Formula & Symmetry & Case & Theory & Remark & Result \\
\hline
tetragonal scheelite bismuth vanadate & - & - & DFT-HSE06 & - & computed band gap 3.4 eV \\
TaVSe4 & C2/m & - & r2SCAN+rVV10 & metallic, and in good metals electrons carry most of the heat & bulk over shear modulus 1.42; longitudinal sound speed 3.22 km/s; transverse sound speed 1.94 km/s; mean sound speed 2.15 km/s; Debye temperature 229 K; minimum lattice thermal conductivity 0.51 W/(m K) \\
amorphous Hf0.64La0.36O1.487N0.222 & - & - & DFT-r2SCAN & a learned potential made the glass & static dielectric constant 21.956 \\
Bi2CoO7S & Pbcm & neutral Vac_O, O-rich chemical potentials & r2SCAN+U+rVV10 & - & formation energy 2.9 eV \\
CaO13Si3Y4 & P63 & - & DFT-r2SCAN & - & hole Frohlich coupling 9.88; mean longitudinal polar phonon 53 meV \\
Ra2TlTaO6 & Fm-3m & - & DFT-PBEsol & - & Poisson's ratio (Hill average) 0.300; longitudinal speed of sound in a polycrystal 4.685 km/s; transverse speed of sound in a polycrystal 2.503 km/s; elastic Debye temperature 335.9 K \\
BaPtBiAs (barium platinum bismuth arsenide) & Cmcm & - & r2SCAN+rVV10 & - & colour CIELAB (L*) 73; colour CIELAB (a*) 2; colour CIELAB (b*) 0.00; colour CIELAB (C*) 2 \\
SSe2 & C2 & (010) in-plane biaxial strain of -1.2% & PBEsol on HSE06 bands with spin–orbit coupling & - & electron mobility at 300 K (mean over directions) 37.93 cm²/(V s); electron mobility at 300 K (in the strained plane, on average) 43.81 cm²/(V s); electron mobility at 300 K (normal to the strained plane) 26.17 cm²/(V s); hole mobility at 300 K (mean over directions) 51.10 cm²/(V s); hole mobility at 300 K (in the strained plane, on average) 68.66 cm²/(V s); hole mobility at 300 K (normal to the strained plane) 15.98 cm²/(V s) \\